First-principles data

Within r2SCAN, NpCoC2 (space group Amm2) is found to have a formation energy relative to the convex hull of 0.0 meV per atom, an atomisation energy per atom of 6.30 eV atom⁻¹, a DOS at the Fermi level of 0.40 per eV per atom, a band value of the electronic specific heat coefficient of 3.76 mJ/(mol K²), a mass per unit volume of 10.72 g/cm^3 and a SOC-corrected formation energy of -0.205 eV atom⁻¹.

Au6InGa2 (space group C2/c) was studied in r2SCAN, where its formation energy relative to the convex hull equals 28 meV per atom, its atomisation energy per atom equals 3.32 eV atom⁻¹, its DOS at the Fermi level equals 0.26 per eV per atom, its band value of the electronic specific heat coefficient equals 5.58 mJ/(mol K²), its mass per unit volume equals 14.4 g/cm^3 and its SOC-corrected formation energy equals -0.142 eV atom⁻¹.

L21 Ni2MnIn was studied in r2SCAN, where its formation energy relative to the convex hull equals 49 meV per atom, its atomisation energy per atom equals 3.94 eV atom⁻¹, its DOS at the Fermi level equals 0.83 per eV per atom, its band value of the electronic specific heat coefficient equals 7.80 mJ/(mol K²) and its mass per unit volume equals 8.71 g/cm^3.

Within PBEsol+DMFT, VSn2Se6 (space group R-3) (remark: not the ground state) is found to have an electronic specific heat coefficient of 14.589 mJ/(mol K²).

Within PBEsol+DMFT, RhRu (space group Pm-3m) is found to have an electronic specific heat coefficient of 17.816 mJ/(mol K²).

PrNi3 (space group R-3m) was studied in r2SCAN, where its formation energy relative to the convex hull equals 6 meV per atom, its DOS at the Fermi level equals 0.75 per eV per atom, its band value of the electronic specific heat coefficient equals 7.08 mJ/(mol K²), its mass per unit volume equals 8.78 g/cm^3 and its net non-4f magnetic moment equals 0.53 μB per formula unit.

Within r2SCAN, La6Pd2Al (space group Immm) is found to have a formation energy relative to the convex hull of 32 meV per atom, an atomisation energy per atom of 4.40 eV atom⁻¹, a DOS at the Fermi level of 0.89 per eV per atom, a band value of the electronic specific heat coefficient of 18.90 mJ/(mol K²) and a mass per unit volume of 6.45 g/cm^3.

Sc3Ti3FeBiSb (space group P-6) was studied in PBEsol+DMFT, where its electronic specific heat coefficient equals 47.286 mJ/(mol K²).

Hf2FePdCu2Al2 (space group P-4m2) was studied in r2SCAN, where its formation energy relative to the convex hull equals 58 meV per atom, its atomisation energy per atom equals 5.00 eV atom⁻¹, its DOS at the Fermi level equals 0.49 per eV per atom, its band value of the electronic specific heat coefficient equals 9.20 mJ/(mol K²), its mass per unit volume equals 9.68 g/cm^3 and its SOC-corrected formation energy equals -0.446 eV atom⁻¹.

Within r2SCAN, Pb2(SO4)F2 (space group C2/c) is found to have an entropy of lattice vibrations at 50 K of 41.4 J/(mol K), an entropy of lattice vibrations at 100 K of 101.7 J/(mol K), an entropy of lattice vibrations at 200 K of 191.7 J/(mol K), an entropy of lattice vibrations at 298 K of 256.5 J/(mol K), an entropy of lattice vibrations at 600 K of 388.8 J/(mol K) and an entropy of lattice vibrations at 1000 K of 496.8 J/(mol K).

Ni3Co4Ga (space group P4/mmm) was studied in PBEsol+DMFT, where its electronic specific heat coefficient equals 113.68 mJ/(mol K²).

HfSbPS6 (space group P-1) was studied in PET-MAD, harmonic, on a structure that the potential relaxed and DFT didn't, where its first phononic band gap edge ratio from a machine-learned interatomic potential (upper/lower, 1 when there is no gap) equals 1.05, its ZPE (MLIP) equals 41.2 meV per atom and its vibrational entropy at 298 K from a machine-learning potential equals 280.8 J/(mol K).